DFT results

In3AsSe6 in P-1, F on Se's site, site 2i at 0.26 0.95 0.09 by HSE06 → (+/−) defect level above the top of the valence band 1.11 eV, (+/−) defect level below the bottom of the conduction band 0.30 eV